Computed values

Compound, Space group, Method, Result
triclinic ZnCdAl3GaO8, P-1, MACE-MPA-0 (machine-learned potential), unit cell volume 148.5 Å³; number of formula units Z 1; volume per atom 10.61 Å³
orthorhombic SrCa3Rh2Ag2N2, Fmmm, r2SCAN, unit cell volume 796.6 Å³; number of atoms in the cell 40; volume per atom 19.92 Å³
orthorhombic Zn2GeO4, Cmmm, HSE06, unit cell volume 146.6 Å³; number of atoms in the cell 14
monoclinic Pd6Au5In, P2/m, MACE-MPA-0 (machine-learned potential), unit cell volume (12 atoms) 202.7 Å³
cubic GdAlF6, Fm-3m, SevenNet-0 (machine-learned potential), unit cell volume (32 atoms) 534.8 Å³
MoCr4Ga, F-43m, r²SCAN+rVV10, unit cell volume (Z = 4) 300.7 Å³
tetragonal RuIrZnSn, P4mm, PET-MAD-S 1.6 (machine-learned potential), unit cell volume 59.85 Å³; number of atoms in the cell 4; volume per atom 14.96 Å³
Si18BC16N, Pm, r2SCAN, unit cell volume 374.4 Å³; number of atoms in the cell 36
orthorhombic Lu4O5, I2_12_12_1, r²SCAN+rVV10, unit cell volume 1101 Å³; number of formula units Z 8
2H-TaTe2, P63/mmc, HSE06+D3(BJ), unit cell volume 148.1 Å³; number of atoms in the cell 6
cubic NbAs2, Pa-3, r2SCAN, unit cell volume 256.7 Å³; number of atoms in the cell 12
SrZrN2, R-3m, r²SCANh, "unit cell volume (hexagonal axes, 12 atoms) 174.0 Å³"
cubic Y3AsN4, I-43m, r2SCAN, unit cell volume (Z = 8) 922.9 Å³
K6BeSi8, Pa-3, r2SCAN, unit cell volume (60 atoms) 1933 Å³
hexagonal Ta2V3Ge, P6_3/mmc, r2SCAN, unit cell volume 179.0 Å³; number of atoms in the cell 12; volume per atom 14.92 Å³
cubic S, Pm-3m, PET-OMat-S (machine-learned potential), unit cell volume 17.23 Å³; number of atoms in the cell 1; volume per atom 17.23 Å³
Ga3PAsSb, Cm, r2SCAN, unit cell volume 284.8 Å³; number of formula units Z 2; volume per atom 23.73 Å³
Mg2Pd3Zn, P4/mmm, r2SCAN, unit cell volume 90.51 Å³; number of formula units Z 1; volume per atom 15.08 Å³
Ca2Os2Ge2C, C2/m, PBEsol, unit cell volume (Z = 2) 248.8 Å³
trigonal CsNaCrCl6, P312, HSE06, unit cell volume (9 atoms) 306.0 Å³; volume per atom 34.00 Å³
monoclinic Sr2HgGe3(PO4)6, C2/m, r²SCANh, unit cell volume (72 atoms) 864.7 Å³
triclinic Sr4Te3Se5, P1, MACE-MPA-0 (machine-learned potential), unit cell volume 392.2 Å³; number of formula units Z 1; volume per atom 32.69 Å³
Cr2GaC MAX phase, -, LDA, unit cell volume (8 atoms) 83.68 Å³
rhombohedral Tl2Pt3S4, R-3m, r²SCAN+rVV10, "unit cell volume (hexagonal axes, 27 atoms) 657.2 Å³; volume per atom 24.34 Å³"
Mg5ZnS6, C2/m, PBEsol, unit cell volume (24 atoms) 410.7 Å³
SiGe5P8, Pm, PBEsol, unit cell volume 312.9 Å³; number of atoms in the cell 14
trigonal Mg2Cd2S3Se, P3m1, r2SCAN, unit cell volume 199.0 Å³; number of formula units Z 1
orthorhombic NbTaSi4, Pmma, LDA, unit cell volume 174.9 Å³; number of formula units Z 2; volume per atom 14.58 Å³
orthorhombic PtGeTe, Pca2_1, r2SCAN, unit cell volume 250.6 Å³; number of formula units Z 4
LaBiGa2O6, P-3m1, SevenNet-0 (machine-learned potential), unit cell volume 141.6 Å³; number of atoms in the cell 10
tetragonal Na5CuI4, I4/mmm, r²SCAN+rVV10, unit cell volume (Z = 2) 633.6 Å³; volume per atom 31.68 Å³
AlSc2N3, I4/mmm, PBE, unit cell volume (12 atoms) 127.6 Å³